First-principles data

crystal; space group; functional; remark; total magnetic moment [μB/formula unit]
monoclinic Sn7Zn8Cu16SiS32; Cm; r2SCANh; -; 0.00
cubic Ir3CoRh4Mn4Si4; P-43m; DFT-LDA; another spin order may be lower; 18.61